[r2SCAN+rVV10] cubic Na2S (110) covered by C-type Gd2O3 (110): work of separation per unit area = 0.79 J/m^2, minimum atom–atom distance between film and substrate = 2.18 angstrom, interface dipole Δ = -0.35 eV
[r2SCAN+rVV10] tetragonal SnO2 (101) covered by orthorhombic TaVO5 (100): work of separation per unit area = 1.10 J/m^2, minimum atom–atom distance between film and substrate = 1.95 angstrom, interface dipole Δ = 0.475 eV
[r2SCAN+rVV10] hexagonal Ti (0001) covered by cubic Ni3Ge (111): work of separation per unit area = 4.92 J/m^2, minimum atom–atom distance between film and substrate = 2.36 angstrom, contact potential = 0.29 eV
[r2SCAN+rVV10] cubic GaSb (100) covered by cubic SrS (100): work of separation per unit area = 0.65 J/m^2, minimum atom–atom distance between film and substrate = 2.46 angstrom, interface dipole Δ = -1.72 eV
[r2SCAN+rVV10] B-terminated ScB2 (11−21) covered by Cu3Au (111): interface separation energy = 3.35 J/m^2, adhesion energy W_ad (capped at twice the metal's surface energy) = 3.26 J/m^2, wetting angle θ = 0 degrees, interfacial distance = 1.35 angstrom
[r2SCAN+rVV10] cubic TaN (100) covered by tetragonal NbRu (101): work of separation per unit area = 4.00 J/m^2, minimum atom–atom distance between film and substrate = 2.17 angstrom, contact potential = 1.32 eV
[r2SCAN+rVV10] cubic HfO2 (110) covered by cubic Lu2Ti2O7 (110): work of separation per unit area = 2.12 J/m^2, minimum atom–atom distance between film and substrate = 1.88 angstrom, interface dipole Δ = -0.25 eV
[r2SCAN+rVV10] orthorhombic Ca2Si (001) covered by tetragonal CoSn2 (110) (remark: this method failed a lab check: work of separation): work of separation per unit area = 1.62 J/m^2
[r2SCAN+rVV10] Pna21 BeSiN2(100) on P21 Te2O5(10-1): work of separation per unit area = 2.63 J/m^2, minimum atom–atom distance between film and substrate = 1.60 angstrom, interface dipole Δ = -0.22 eV
[r2SCAN+rVV10] tetragonal Ba2OTe (001) covered by fcc Cu (100) (remark: this method failed a lab check: work of separation): work of separation per unit area = 0.793 J/m^2
[r2SCAN+rVV10] Fm-3m Ag(111) on R-3 NiTiO3(0001) (remark: this method failed a lab check: work of separation): work of separation per unit area = 1.12 J/m^2
[r2SCAN+rVV10] Pt(111) on Ti-ended Ti5Si3(0001) (Mn5Si3 structure) (remark: this method failed its lab check): interface separation energy = 5.61 J/m^2, adhesion energy W_ad (capped at twice the metal's surface energy) = 4.20 J/m^2, wetting angle θ = 0 degrees
[r2SCAN+rVV10] P3121 GeO2(10-10) on Pnna SnWO4(010): work of separation per unit area = 1.44 J/m^2, minimum atom–atom distance between film and substrate = 1.99 angstrom
[r2SCAN+rVV10] α-Al (111) covered by cubic YH2 (111): work of separation per unit area = 1.47 J/m^2, minimum atom–atom distance between film and substrate = 2.09 angstrom, contact potential = -1.21 eV
[r2SCAN+rVV10] Im-3 IrP3(110) on Fm-3m Li2Se(110): work of separation per unit area = 1.03 J/m^2, minimum atom–atom distance between film and substrate = 2.48 angstrom, interface dipole Δ = 0.88 eV
[r2SCAN+rVV10] NaCl-type HoAs (100) covered by body-centered cubic Nb (110): work of separation per unit area = 2.27 J/m^2, minimum atom–atom distance between film and substrate = 2.67 angstrom, contact potential = 0.70 eV
[r2SCAN+rVV10] monoclinic Cu2GeS3 (010) covered by L12 NbRh3 (110) (remark: this method failed a lab check: work of separation): work of separation per unit area = 3.28 J/m^2
[r2SCAN+rVV10] Pnma BaCu2S2(100) on C2/m As2Te3(100): work of separation per unit area = 0.84 J/m^2, minimum atom–atom distance between film and substrate = 2.64 angstrom, interface dipole Δ = 0.44 eV
[r2SCAN+rVV10] P-3m1 MgI2(0001) on P-3m1 Ge2Sb2Te5(0001), fit 2: work of separation per unit area = 0.187 J/m^2, minimum atom–atom distance between film and substrate = 3.85 angstrom, interface dipole Δ = -0.124 eV
[r2SCAN+rVV10] orthorhombic Sr2Nb2O7 (010) covered by cubic SiGe (110): work of separation per unit area = 1.18 J/m^2, minimum atom–atom distance between film and substrate = 1.72 angstrom, interface dipole Δ = 1.23 eV
[r2SCAN+rVV10] KBr (001) covered by Nb (110) (remark: this method failed a lab check: a work of adhesion's change between two substrates): interface separation energy = 0.460 J/m^2, adhesion energy W_ad (capped at twice the metal's surface energy) = 0.455 J/m^2, wetting angle θ = 145 degrees
[r2SCAN+rVV10] CaF2 (110) covered by CuPd (110) (remark: this method failed a lab check: a work of adhesion's change between two substrates): interface separation energy = 0.61 J/m^2, adhesion energy W_ad (capped at twice the metal's surface energy) = 0.61 J/m^2, wetting angle θ = 133 degrees
[r2SCAN+rVV10] cubic LuRh2 (111) covered by H-phase Ti2AlN (0001): work of separation per unit area = 5.46 J/m^2, minimum atom–atom distance between film and substrate = 2.58 angstrom, contact potential = -0.34 eV
[r2SCAN+rVV10] cubic Ba2MgWO6 (111) covered by monoclinic MoO2 (100) (remark: this method failed a lab check: work of separation): work of separation per unit area = 1.17 J/m^2
[r2SCAN+rVV10] NbB (010) covered by Ag (001): interface separation energy = 2.69 J/m^2, adhesion energy W_ad (capped at twice the metal's surface energy) = 2.59 J/m^2, wetting angle θ = 0 degrees, interfacial distance = 2.39 angstrom
[r2SCAN+rVV10] tetragonal CuGaS2 (110) covered by orthorhombic CaTiO3 (001), coincidence cell 2: work of separation per unit area = 1.03 J/m^2, minimum atom–atom distance between film and substrate = 1.89 angstrom, interface dipole Δ = -1.35 eV
[r2SCAN+rVV10] trigonal SrZn2P2 (10-11) covered by orthorhombic Cu3Sn (001) (remark: this method failed a lab check: work of separation): work of separation per unit area = 0.72 J/m^2
[r2SCAN+rVV10] orthorhombic Sr2PdO3 (001) covered by monoclinic Ta2Se3 (10-1) (remark: this method failed a lab check: work of separation): work of separation per unit area = 0.51 J/m^2
[r2SCAN+rVV10] cubic NiAl (110) covered by tetragonal TiAl (101): work of separation per unit area = 3.28 J/m^2, minimum atom–atom distance between film and substrate = 2.36 angstrom, contact potential = -0.54 eV
[r2SCAN+rVV10] tetragonal SnO2 (110) covered by cubic Ta3Al2C (110) (remark: this method failed a lab check: work of separation): work of separation per unit area = 2.83 J/m^2
[r2SCAN+rVV10] delafossite PtCoO2 (01-12) covered by hexagonal NbN (10-10): work of separation per unit area = 2.71 J/m^2, minimum atom–atom distance between film and substrate = 1.96 angstrom, contact potential = 0.33 eV
[r2SCAN+rVV10] TaC (110) covered by Cr (110): interface separation energy = 4.60 J/m^2, adhesion energy W_ad (capped at twice the metal's surface energy) = 4.60 J/m^2, wetting angle θ = 62.1 degrees, interfacial distance = 1.80 angstrom